Au3 Mg1 (I4/mmm) by r2SCAN -> conventional cell volume 138.4 Å³, number of formula units Z 2
Al1 B1 Ga2 N4 (Pm) by SevenNet-l3i5 (machine-learned potential) -> unit-cell volume 79.37 Å³, number of atoms in the cell 8
Bi3 Li12 Sb1 (Pm3̄m) by MACE-MPA-0 (machine-learned potential) -> volume of the unit cell (16 atoms) 297.9 Å³, volume per atom 18.62 Å³
Hf2 Si1 (I4/mcm) by PBEsol -> unit cell volume 218.0 Å³, number of atoms in the cell 12